La2Ge2Se [R-3m] (on the lattice of La2Ge2Te) was studied in DFT-PBEsol, where its lowest optical phonon at the zone centre (negative if imaginary) equals 76.74 cm⁻¹. hexagonal WC [P6̄m2] (+6.75% shear strain between [0001] and [11-20]) was studied in DFT-r2SCAN, where its lowest optical phonon at the zone centre (negative if imaginary) equals 493.1 cm⁻¹. Within DFT-r2SCAN, KMgCuS2 [P2/c] (at 3 GPa) is found to have a lowest optical phonon at the zone centre (negative if imaginary) of 14.46 cm⁻¹. Y2PdAg [P4/mmm] was studied in DFT-HSE06, where its lowest optical phonon at the zone centre (negative if imaginary) equals 81.08 cm⁻¹. HfZr3Pt2 [P4mm] was studied in DFT-HSE06, where its lowest optical phonon at the zone centre (negative if imaginary) equals 69.12 cm⁻¹. Within DFT-PBEsol, BeCd2Zn5Te8 [R3m] is found to have a lowest optical phonon at the zone centre (negative if imaginary) of 18.48 cm⁻¹. Within DFT-PBEsol, N1 Nb2 Ta1 [Cmmm] (on the lattice of TaCr2N) is found to have a lowest optical phonon at the zone centre (negative if imaginary) of 170.7 cm⁻¹. Ag1 Cu1 Ir1 Ti1 [F4̄3m] was studied in DFT-PBEsol, where its lowest optical phonon at the zone centre (negative if imaginary) equals 125.1 cm⁻¹. Within DFT-r2SCAN, ordered InP₀.₈As₀.₂ [I4̄] is found to have a lowest optical phonon at the zone centre (negative if imaginary) of 71.09 cm⁻¹, a mean lattice thermal conductivity at 300 K of 42.95 W/(m K), a lattice thermal conductivity across the c axis at 300 K of 43.45 W/(m K), a lattice thermal conductivity along the c axis at 300 K of 41.94 W/(m K) and a mean lattice thermal conductivity at 300 K with a single isotope of each element of 43.15 W/(m K). Within DFT-PBEsol, Pt7Sn [Fm-3m] is found to have a lowest optical phonon at the zone centre (negative if imaginary) of 65.13 cm⁻¹, an electron-phonon coupling constant λ of 0.339 and an electrons' mean free path at 300 K of 3.982 nm. Within PET-OMat-S+D3(BJ) (machine-learned potential), Mo1 S1 Te1 [Cm] is found to have a lowest optical phonon at the zone centre (negative if imaginary) of 82.54 cm⁻¹. Within DFT-PBEsol, ScPd2Cu [P4/mmm] is found to have a lowest optical phonon at the zone centre (negative if imaginary) of 143.7 cm⁻¹, a resistivity from phonons at 300 K (in the basal plane) of 18.23 μΩ cm, a resistivity from phonons at 300 K (along c) of 12.43 μΩ cm, an electron-phonon coupling constant λ of 0.097 and an electrons' mean free path at 300 K of 47.15 nm. Nb4 Ti1 [C2/m] was studied in PET-OMat-S (machine-learned potential), where its lowest optical phonon at the zone centre (negative if imaginary) equals 93.97 cm⁻¹. Within DFT-r2SCAN, In4NAs3 [P3m1] (at 1.5 GPa) is found to have a lowest optical phonon at the zone centre (negative if imaginary) of 32.50 cm⁻¹. BaMgB2O5 [C2] (-0.5% biaxial strain in the (100) plane) was studied in HSE12s, where its lowest optical phonon at the zone centre (negative if imaginary) equals 109.8 cm⁻¹. Within HSE06+D3, P1 Se4 Y1 [P1̄] (at 0.5 GPa) is found to have a lowest optical phonon at the zone centre (negative if imaginary) of 55.96 cm⁻¹.